Simulation summary

CsNiI3 in P63/mmc
functional: r2SCAN+U+rVV10
principal EFG component Vzz at the Cs site: 3.46 ×10²¹ V/m²
quadrupole asymmetry parameter for cesium: 0.01
magnitude of the Cs quadrupole coupling constant: 0.287 MHz
highest ν_NQR(Cs): 0.061 MHz
principal EFG component Vzz at the Ni site: 0.43 ×10²¹ V/m²
quadrupole asymmetry parameter for nickel: 0.20

Ba2La2Bi2P in I4/mmm
functional: r2SCAN+rVV10
absorptive part of the interband relative permittivity at 0.5 eV: 12
absorptive part of the interband relative permittivity at 0.75 eV: 5.3
absorptive part of the interband relative permittivity at 1 eV: 3.6
absorptive part of the interband relative permittivity at 1.25 eV: 4.4
absorptive part of the interband relative permittivity at 1.5 eV: 5.8
absorptive part of the interband relative permittivity at 2 eV: 9.1